Simulation summary

When Nb3AlC2 in P63/mmc is calculated with DFT-r2SCAN, the net moment is 0.00 μB per formula unit.
When cubic CrIr7 in Fm-3m is calculated with DFT-PBEsol, the net moment per formula unit is 1.37 μB.